DFT results

We ran a calculation of effective masses (r2SCAN on HSE06's structure, without spin-orbit coupling) on LaPbNaSe3 (Cmcm) and found that its mean mass of the heavier carrier in r2SCAN is 0.24 mₑ.
We ran a calculation of effective masses (r2SCAN on HSE06's structure, without spin-orbit coupling) on ScMg4PS4 (Cm) and found that its mean mass of the heavier carrier in r2SCAN is 0.34 mₑ.